Simulation summary

Cs<sub>2</sub>Mg<sub>2</sub>AsSb (P4mm, no. 99) by DFT-PBEsol => volume of the conventional unit cell 196.4 Å³, number of formula units Z 1, volume per atom 32.74 Å³
La<sub>4</sub>Y<sub>4</sub>SnGe<sub>3</sub>N<sub>2</sub> (Amm2, no. 38) by DFT-r2SCAN => unit cell volume 714.1 Å³, number of formula units Z 2
zinc-blende cadmium selenide by rSCAN => unit cell volume 229.5 Å³, number of formula units Z 4
SnMoTe<sub>4</sub> (Cm, no. 8) by rev-vdW-DF2 => cell volume V 343.0 Å³, number of formula units Z 2
B2 YIr (Pm-3m) by r2SCAN+D4 => volume of the conventional unit cell 39.50 Å³, number of formula units Z 1
AgCd<sub>2</sub>IO<sub>6</sub> (R3, no. 146) by DFT-r2SCAN => unit cell volume (hexagonal axes) 404.1 Å³, number of formula units Z 3
ordered Ga<sub>0.5</sub>In<sub>1.5</sub>O<sub>3</sub> (R3, no. 146) by PBE+D3 => volume of the conventional unit cell (hexagonal axes) 370.7 Å³, number of atoms in the cell 30
InGaNSb (P3m1) by DFT-PBEsol => conventional cell volume 85.41 Å³, number of formula units Z 1
Ru<sub>2</sub>CoPtNi<sub>2</sub>Al<sub>6</sub> (I4mm, no. 107) by DFT-PBEsol => unit cell volume (24 atoms) 302.8 Å³
Sn<sub>3</sub>SiO<sub>8</sub> (P3m1, no. 156) by DFT-PBEsol => volume of the conventional unit cell 304.1 Å³, number of formula units Z 1
Na<sub>6</sub>CdCl<sub>8</sub> (Fm-3m, no. 225) by DFT-r2SCAN => conventional cell volume (Z = 4) 1410 Å³
Hg<sub>3</sub>ZnSeSTe<sub>2</sub> (Amm2, no. 38) by PET-MAD-S 1.6+D3(BJ) (machine-learned potential) => unit cell volume 467.0 Å³, number of atoms in the cell 16
Rb<sub>2</sub>Cu<sub>2</sub>HfTe<sub>4</sub> (C2/m, no. 12) by DFT-PBEsol => unit cell volume (18 atoms) 513.9 Å³, volume per atom 28.55 Å³
LaPtNi (Imma) by PET-OMat-S (machine-learned potential) => cell volume V 222.2 Å³, number of atoms in the cell 12
Ca2GaSbO6 (I4/m) by DFT-r2SCAN => cell volume V (Z = 2) 229.6 Å³, volume per atom 11.48 Å³
CsRb<sub>3</sub>Au<sub>2</sub>HCl (Pm, no. 6) by HISS => cell volume (Z = 1) 315.6 Å³, volume per atom 39.45 Å³
Zn3S2Se (P3m1) by DFT-PBEsol => volume of the unit cell 121.2 Å³, number of formula units Z 1
manganese monosilicide (MnSi) (Pm-3m, no. 221) by revTPSS => cell volume 21.07 Å³, number of atoms in the cell 2, volume per atom 10.53 Å³
ZrMoGa<sub>3</sub> (P-1, no. 2) by DFT-r2SCAN => unit cell volume 1339 Å³, number of atoms in the cell 80
SrSb<sub>3</sub>O<sub>6</sub> (R-3, no. 148) by DFT-PBEsol => conventional cell volume (hexagonal axes) 886.2 Å³, number of formula units Z 6, volume per atom 14.77 Å³
Ta<sub>3</sub>ReNi<sub>2</sub>Si<sub>3</sub> (Amm2, no. 38) by DFT-r2SCAN => unit cell volume 250.7 Å³, number of formula units Z 2
rock-salt barium selenide (Fm-3m, no. 225) by DFT-PBEsol => unit cell volume (8 atoms) 280.8 Å³
AlGa<sub>3</sub>As<sub>2</sub>N<sub>2</sub> (Fmm2, no. 42) by DFT-PBEsol => cell volume 519.0 Å³, number of atoms in the cell 32, volume per atom 16.22 Å³
YNiSiN (P4/nmm, no. 129) by SevenNet-l3i5 (machine-learned potential) => unit cell volume (Z = 2) 113.4 Å³, volume per atom 14.17 Å³
BaSr<sub>3</sub>Pb<sub>4</sub> (Cm, no. 8) by DFT-PBE => unit cell volume 619.4 Å³, number of formula units Z 2
InPS<sub>2</sub>Se<sub>2</sub> (C2, no. 5) by DFT-PBEsol => volume of the unit cell (12 atoms) 307.2 Å³, volume per atom 25.60 Å³
InGa2AlO6 (R3) by MACE-MPA-0 (machine-learned potential) => cell volume (hexagonal axes) 310.4 Å³, number of formula units Z 3, volume per atom 10.35 Å³
scandium aluminate (ScAlO<sub>3</sub>) (R32, no. 155) by SevenNet-l3i5 (machine-learned potential) => unit cell volume (hexagonal axes) 310.1 Å³, number of formula units Z 6, volume per atom 10.34 Å³
CaScAuSe<sub>3</sub> (P2<sub>1</sub>/m, no. 11) by DFT-PBEsol => unit cell volume (Z = 2) 262.1 Å³
MnCu<sub>2</sub>SiS<sub>4</sub> (Pmn2<sub>1</sub>, no. 31) by DFT-PBEsol => cell volume V 284.6 Å³, number of formula units Z 2, volume per atom 17.79 Å³
SrRhIrGe<sub>2</sub> (F222, no. 22) by DFT-PBEsol => unit cell volume 373.6 Å³, number of atoms in the cell 20
titanium (Ti) (Fm-3m, no. 225) by DFT (LDA) => cell volume 64.19 Å³, number of atoms in the cell 4, volume per atom 16.05 Å³